Calculated properties

We ran r²SCAN with hybrid band edges on the GaN/La0.7Si0.3O1.41N0.16 interface (remark: a learned potential made the glass; this method failed a lab check: barrier for electrons) and found that its electron barrier is 1.976 eV.